Calculations on CsLiCdBr4 in P2_1/m, no. 11 with r2SCAN+rVV10 yield a conduction-band density-of-states effective mass of 0.45 m0, an effective density of states for electrons at T = 300 K of 7.6e+18 cm⁻³, an energy offset of the second conduction band from the first of 0.82 eV, an effective mass (holes) of 1.4 m0, a hole density-of-states effective mass of 2.9 m0 and a VB effective density of states at 300 K of 1.2e+20 cm⁻³.
Calculations on N on Se's site in Li2ZnSnSe4 in Pc (site 2a at 0.12 0.18 0.5) with r2SCAN with HSE06 band edges (remark: further charges may be stable) yield an E(0/−1) - E_VBM of 0.88 eV and an E_CBM - E(0/−1) of 1.69 eV.
Calculations on Ba2CaCuMn2F14 in C2/c, no. 15 with r2SCAN+U yield an average on-site IFC (Ba) of 86 N/m, an average on-site IFC (Ca) of 136 N/m, an average on-site IFC (Cu) of 246 N/m, an average on-site IFC (Mn) of 428 N/m and an average on-site IFC (F) of 109 N/m.
Calculations on a neutral O vacancy in Ca2P2O7 in P21/c (site 4e at 0.33 0.59 0.57, O-rich) with r2SCAN yield a formation enthalpy of 4.1 eV.